YbAg2Si2 (I4/mmm); DFT-r2SCAN; states at Fermi level with spin-orbit coupling: 0.91 per eV per atom
ScCoSb (F-43m); DFT-r2SCAN; states at Fermi level with spin-orbit coupling: 1.06 per eV per atom